Crystal; Space group; System; Theory; Result; measured
TiW2; P-3m1; -; DFT (r2SCAN); "density of states N(E) averaged over approximately E_F ± 0.2 eV 0.978 states/eV per atom; mean Fermi speed 3.794 10⁵ m/s; Drude plasma energy ħω_p averaged over directions 5.803 eV; ħω_p,ab 5.864 eV; Drude plasma frequency for light polarized along c 5.677 eV; bulk resistivity × MFP, directional mean 7.246 10⁻¹⁶ Ω m²"; -
C14 Be2W; P6_3/mmc; -; DFT (r2SCAN); "crystal density 10.75 g cm⁻³; atomisation energy per atom 5.51 eV per atom; total density of states (TDOS) at E_F 0.31 per eV per atom"; density 10.744 g/cm³ (X-ray density)
Ta3Te2; I4/mmm; -; DFT-LDA; E_f -0.26 eV per atom; -
BeCdZnTe3; P3m1; -; DFT (PBEsol); calculated E_g 1.15 eV; -
rhombohedral Al4C3; R-3m; at 10 GPa; DFT (r2SCAN); harmonic mean of the directional hole effective masses 0.786 mₑ; -
CEu2In; P4/mmm; -; DFT (r2SCAN); "crystal density 6.64 g cm⁻³; atomisation energy per atom 3.98 eV per atom; total density of states (TDOS) at E_F 0.73 per eV per atom"; -
HT-clinoenstatite MgO3Si; -; -; r²SCAN, of the electrons alone, at long wavelengths; "refraction index 1.636; optical birefringence 0.009"; "MgO3Si (enstatite, Pbca): size of the birefringence 0.009 (single crystal, at 589 nm, natural gem mineral); MgO3Si (phase not stated): refractive index 1.65 (at 589 nm)"
AlAsIn2Sb2; I-4m2; -; PET-OMat-S (machine-learned potential); volume 32.0 Å³/atom; -
MnO4Sb; P2/c; -; DFT (PBEsol); "site magnetic moment (max.) 3.05 Bohr magnetons; saturation magnetization 0.00 T; modulus of the electron spin polarization P(E_F) 0.0 %; energy change from FM to the most stable non-FM ordering -63 meV per magnetic atom"; -
Al2AsGa2P3; Pm; -; MACE-MPA-0 (machine-learned potential); E_f -0.50 eV per atom; -
Cu2PtCl6; R-3; -; DFT (r2SCAN); clamped-ion permittivity ε_∞ computed with the r2SCAN functional 7.73; -
Al3AsPSb; Imm2; -; HSE06@PBE; calculated E_g (direct) 1.838 eV; -